Calculated properties

Calculations on tetragonal lead zirconium oxide in P4mm with DFT-r2SCAN yield an energy of formation of -2.7 eV per atom. Calculations on tetragonal TaAs(001) on tetragonal SnO(001) with r2SCAN+rVV10 yield an interface dipole of 0.10 eV. With DFT-r2SCAN, we obtain for tetragonal Ni<sub>6</sub>RuPt in P4/mmm a colour CIELAB (L*) of 87, a colour CIELAB (a*) of -1, a colour CIELAB (b*) of 1 and a colour CIELAB (C*) of 2. Calculations on P2_1/m HfSe3(001) on I-42m Cu2ZnGeS4(110) with r2SCAN+rVV10 with HSE06 band edges yield a valence offset (film less substrate) of 0.122 eV and a conduction offset (film less substrate) of -0.713 eV. With r2SCAN with spin–orbit coupling, we obtain for rhombohedral Sr<sub>3</sub>W<sub>2</sub>O<sub>9</sub> in R-3c a r2SCAN gap with the coupling of 3.80 eV. With SevenNet-l3i5 (machine-learned potential), we obtain for trigonal ZrNbVN<sub>3</sub> in P-3m1 a lowest optical phonon at the zone centre (negative if imaginary) of 67.96 cm⁻¹. With DFT-r2SCAN, we obtain for tetragonal LaPtCuSi<sub>2</sub> in I-4m2 a unscreened plasma energy of free electrons of 5.12 eV, a least unscreened plasma energy over polarisations of 4.68 eV, a lowest plasmon of 14.58 eV, a sunlight absorbed by an opaque piece of 45 %, a daylight through a 10 nm film of 33 % and a width of hyperbolic range of 0.00 eV. Calculations on rhombohedral CaAl<sub>2</sub>As<sub>2</sub>O<sub>7</sub> in R32 with DFT-r2SCAN yield a static permittivity of 7. With DFT-r2SCAN, we obtain for orthorhombic Sr(BF<sub>4</sub>)Br in Pmn2<sub>1</sub> a field gradient Vzz (Sr) of -3.37 ×10²¹ V/m², a field gradient's asymmetry (Sr) of 0.59, a quadrupole coupling size (Sr) of 24.8 MHz, a highest NQR line (Sr) of 4.02 MHz, a field gradient Vzz (B) of -0.22 ×10²¹ V/m² and a field gradient's asymmetry (B) of 0.40. With DFT-r2SCAN, we obtain for olivine-type sodium tetrachlorozincate an electrons per atom (filled shells, Zn 3d) of 10, a band centre from the valence band top (filled shells, Zn 3d) of -4.57 eV, an electrons per atom (filled shells, Cl 3p) of 5.7 and a band centre from the valence band top (filled shells, Cl 3p) of -1.01 eV. With DFT-r2SCAN, we obtain for monoclinic KThF<sub>5</sub> in C2/c an energy of formation of -4.1 eV per atom. With DFT-r2SCAN, we obtain for MnP-type platinum monogermanide in Pnma (calculated at 300 K) a median free path (heat carriers) of 17 nm, a median speed (heat carriers) of 1.7 km/s and a median lifetime (heat carriers) of 9.2 ps. With r2SCAN+rVV10 with HSE06 band edges, we obtain for Al replacing Sb in orthorhombic antimony(III) selenide (4c position, (x, y, z) = (0.36, 0.25, 0.96), growth chemical potentials minimizing the defect's E<sub>form</sub>) (remark: further charges may be stable) a formation energy with Fermi level in mid gap of 0.56 eV. With DFT-r2SCAN, we obtain for tetragonal V<sub>10</sub>FeCo in I4/mmm (remark: doubtful) a density of states within about 0.4 eV of the Fermi level of 1.010 states/eV per atom, a spin polarisation near the Fermi level of -12.09 % and a largest spin moment on one atom of 1.852 μB. Calculations on the (110) surface of omeiite (OsAs<sub>2</sub>) (As-terminated, with As and 2 Os beneath, from the bulk band edges) with DFT-HSE06 yield a surface electron affinity of 4.7 eV. Calculations on monoclinic MgZrSe<sub>3</sub> in P2<sub>1</sub>/m with r2SCAN+rVV10 yield an elastic constant (C46) of 2.7 GPa.